{"compound": "Cu2NpCl6", "space_group": "P21/c", "method": "r2SCAN+U+rVV10", "mean atoms-in-molecules (AIM) basin volume for Cu [Å3]": 14.5, "mean atoms-in-molecules (AIM) basin volume for Np [Å3]": 18.3, "mean atoms-in-molecules (AIM) basin volume for Cl [Å3]": 28.2}
{"compound": "LaPdAl5", "space_group": "P4/mmm", "method": "r²SCAN", "mean atoms-in-molecules (AIM) basin volume for La [Å3]": 21.7, "mean atoms-in-molecules (AIM) basin volume for Pd [Å3]": 34.3, "mean atoms-in-molecules (AIM) basin volume for Al [Å3]": 16.2}
{"compound": "B2 CeHg", "method": "r²SCAN", "mean atoms-in-molecules (AIM) basin volume for Ce [Å3]": 24.2, "mean atoms-in-molecules (AIM) basin volume for Hg [Å3]": 33.0}
{"compound": "Fr3Cu2Cl6", "space_group": "I4/mmm", "method": "r2SCAN+rVV10", "mean atoms-in-molecules (AIM) basin volume for Fr [Å3]": 40.0, "mean atoms-in-molecules (AIM) basin volume for Cu [Å3]": 13.6, "mean atoms-in-molecules (AIM) basin volume for Cl [Å3]": 29.3}
{"compound": "NiCu2Ga8", "space_group": "C2/m", "method": "r²SCAN", "mean atoms-in-molecules (AIM) basin volume for Ni [Å3]": 13.9, "mean atoms-in-molecules (AIM) basin volume for Cu [Å3]": 14.4, "mean atoms-in-molecules (AIM) basin volume for Ga [Å3]": 16.0}
{"compound": "La3PS2", "space_group": "P-3m1", "method": "r2SCAN+rVV10", "mean atoms-in-molecules (AIM) basin volume for La [Å3]": 22.5, "mean atoms-in-molecules (AIM) basin volume for P [Å3]": 31.3, "mean atoms-in-molecules (AIM) basin volume for S [Å3]": 28.8}
{"compound": "Ca3Pd3Sn8", "space_group": "C2/m", "method": "r²SCAN", "mean atoms-in-molecules (AIM) basin volume for Ca [Å3]": 14.9, "mean atoms-in-molecules (AIM) basin volume for Pd [Å3]": 23.6, "mean atoms-in-molecules (AIM) basin volume for Sn [Å3]": 27.5}
{"compound": "Y7NiS5", "space_group": "Cmcm", "method": "r²SCAN", "mean atoms-in-molecules (AIM) basin volume for Y [Å3]": 17.2, "mean atoms-in-molecules (AIM) basin volume for Ni [Å3]": 35.5, "mean atoms-in-molecules (AIM) basin volume for S [Å3]": 26.8}
{"compound": "Ba2InGe", "space_group": "P2_1/m", "method": "r²SCAN", "mean atoms-in-molecules (AIM) basin volume for Ba [Å3]": 33.1, "mean atoms-in-molecules (AIM) basin volume for In [Å3]": 42.3, "mean atoms-in-molecules (AIM) basin volume for Ge [Å3]": 41.3}
{"compound": "Pt6AgSb", "space_group": "Fm-3m", "method": "r²SCAN", "mean atoms-in-molecules (AIM) basin volume for Pt [Å3]": 16.7, "mean atoms-in-molecules (AIM) basin volume for Ag [Å3]": 13.6, "mean atoms-in-molecules (AIM) basin volume for Sb [Å3]": 14.5}
{"compound": "dilithium 4,4'-biphenyldicarboxylate (Li2BPDC)", "method": "r2SCAN+rVV10", "mean atoms-in-molecules (AIM) basin volume for Li [Å3]": 3.2, "mean atoms-in-molecules (AIM) basin volume for H [Å3]": 5.8, "mean atoms-in-molecules (AIM) basin volume for C [Å3]": 9.9, "mean atoms-in-molecules (AIM) basin volume for O [Å3]": 17.6}
{"compound": "Pd8BiTe2", "space_group": "C2/m", "method": "r²SCAN", "mean atoms-in-molecules (AIM) basin volume for Pd [Å3]": 16.7, "mean atoms-in-molecules (AIM) basin volume for Bi [Å3]": 19.1, "mean atoms-in-molecules (AIM) basin volume for Te [Å3]": 20.6}
{"compound": "Ag2AuPSe4", "space_group": "I-4", "method": "r2SCAN+rVV10", "mean atoms-in-molecules (AIM) basin volume for Ag [Å3]": 23.1, "mean atoms-in-molecules (AIM) basin volume for Au [Å3]": 26.4, "mean atoms-in-molecules (AIM) basin volume for P [Å3]": 15.8, "mean atoms-in-molecules (AIM) basin volume for Se [Å3]": 26.8}
{"compound": "RbNaS", "space_group": "P4/nmm", "method": "r2SCAN+rVV10", "mean atoms-in-molecules (AIM) basin volume for Rb [Å3]": 29.7, "mean atoms-in-molecules (AIM) basin volume for Na [Å3]": 9.6, "mean atoms-in-molecules (AIM) basin volume for S [Å3]": 42.3}
{"compound": "ordered HfTa0.5Nb0.5C2", "space_group": "P2/m", "method": "r²SCAN", "mean atoms-in-molecules (AIM) basin volume for Hf [Å3]": 10.9, "mean atoms-in-molecules (AIM) basin volume for Ta [Å3]": 11.0, "mean atoms-in-molecules (AIM) basin volume for Nb [Å3]": 11.0, "mean atoms-in-molecules (AIM) basin volume for C [Å3]": 12.6}
{"compound": "Sc4IrAl3", "space_group": "Pmmm", "method": "r²SCAN", "mean atoms-in-molecules (AIM) basin volume for Sc [Å3]": 11.6, "mean atoms-in-molecules (AIM) basin volume for Ir [Å3]": 29.8, "mean atoms-in-molecules (AIM) basin volume for Al [Å3]": 23.8}
{"compound": "SrSiS3", "space_group": "P21/c", "method": "r2SCAN+rVV10", "mean atoms-in-molecules (AIM) basin volume for Sr [Å3]": 20.0, "mean atoms-in-molecules (AIM) basin volume for Si [Å3]": 5.8, "mean atoms-in-molecules (AIM) basin volume for S [Å3]": 35.1}
{"compound": "Y4Fe2Ga5", "space_group": "P2/m", "method": "r²SCAN", "mean atoms-in-molecules (AIM) basin volume for Y [Å3]": 17.0, "mean atoms-in-molecules (AIM) basin volume for Fe [Å3]": 19.8, "mean atoms-in-molecules (AIM) basin volume for Ga [Å3]": 25.1}
{"compound": "Mg2GeSe4", "space_group": "I-42m", "method": "r2SCAN+rVV10", "mean atoms-in-molecules (AIM) basin volume for Mg [Å3]": 6.9, "mean atoms-in-molecules (AIM) basin volume for Ge [Å3]": 15.6, "mean atoms-in-molecules (AIM) basin volume for Se [Å3]": 40.1}
{"compound": "brucite (MDH)", "method": "r2SCAN+rVV10", "mean atoms-in-molecules (AIM) basin volume for Mg [Å3]": 4.6, "mean atoms-in-molecules (AIM) basin volume for O [Å3]": 15.3, "mean atoms-in-molecules (AIM) basin volume for H [Å3]": 2.0}
{"compound": "CsNaSb2", "space_group": "Pnma", "method": "r2SCAN+rVV10", "mean atoms-in-molecules (AIM) basin volume for Cs [Å3]": 39.9, "mean atoms-in-molecules (AIM) basin volume for Na [Å3]": 11.6, "mean atoms-in-molecules (AIM) basin volume for Sb [Å3]": 49.7}
{"compound": "Sr4AmTi5O15", "space_group": "C2/m", "method": "r2SCAN+U", "mean atoms-in-molecules (AIM) basin volume for Sr [Å3]": 15.6, "mean atoms-in-molecules (AIM) basin volume for Am [Å3]": 18.2, "mean atoms-in-molecules (AIM) basin volume for Ti [Å3]": 6.6, "mean atoms-in-molecules (AIM) basin volume for O [Å3]": 12.4}
{"compound": "Sr6Sc2Al4O15", "space_group": "C2", "method": "r²SCAN", "mean atoms-in-molecules (AIM) basin volume for Sr [Å3]": 16.4, "mean atoms-in-molecules (AIM) basin volume for Sc [Å3]": 8.3, "mean atoms-in-molecules (AIM) basin volume for Al [Å3]": 3.5, "mean atoms-in-molecules (AIM) basin volume for O [Å3]": 15.8}
{"compound": "Ti2VGa3", "space_group": "Immm", "method": "r²SCAN", "mean atoms-in-molecules (AIM) basin volume for Ti [Å3]": 11.7, "mean atoms-in-molecules (AIM) basin volume for V [Å3]": 12.5, "mean atoms-in-molecules (AIM) basin volume for Ga [Å3]": 19.4}